Computed values

Ca3Al2Si3O12 [Ia-3d] was studied in PBE, where its conventional cell volume equals 1712 Å³, its number of formula units Z equals 8 and its volume per atom equals 10.70 Å³.

ordered Ga0.25Al0.75As0.75Sb0.25 [Cm, no. 8] was studied in PET-OMAD-S (machine-learned potential), where its conventional cell volume equals 387.8 Å³ and its number of atoms in the cell equals 16.

Within LDA, B2 CoAl is found to have a conventional cell volume (Z = 1) of 21.80 Å³.

Within SevenNet-0 (machine-learned potential), Na2 O4 Te1 [I4/mmm, no. 139] is found to have a conventional cell volume (Z = 2) of 188.4 Å³ and a volume per atom of 13.46 Å³.

Li2 O1 [Fm-3m, no. 225] was studied in LDA, where its conventional cell volume equals 90.59 Å³ and its number of formula units Z equals 4.

Ga3 Pt1 Ru2 [P4/mmm, no. 123] was studied in MS-PBEl, where its conventional cell volume (6 atoms) equals 82.96 Å³.

LaPt5 [Cmmm] was studied in PET-OMat-S (machine-learned potential), where its conventional cell volume (12 atoms) equals 227.7 Å³ and its volume per atom equals 18.97 Å³.

Hg1 Mg1 Te4 Zn2 [Amm2, no. 38] was studied in PET-MAD-S 1.6 (machine-learned potential), where its conventional cell volume equals 502.5 Å³ and its number of formula units Z equals 2.

Within r²SCAN+rVV10, Al2 C3 Nb1 [R-3m, no. 166] is found to have a conventional cell volume (hexagonal axes, Z = 6) of 424.1 Å³.

Within r²SCAN+rVV10, Al1 Cd2 Li1 S4 [Pmn2_1, no. 31] is found to have a conventional cell volume of 355.0 Å³ and a number of formula units Z of 2.

Bi1 Sn1 Te3 [P2_1/m, no. 11] was studied in PET-MAD-S 1.6 (machine-learned potential), where its conventional cell volume equals 353.6 Å³ and its number of formula units Z equals 2.

Within PET-MAD-S 1.6 (machine-learned potential), In2 N1 P1 [R3m, no. 160] is found to have a conventional cell volume (hexagonal axes, 12 atoms) of 243.5 Å³ and a volume per atom of 20.29 Å³.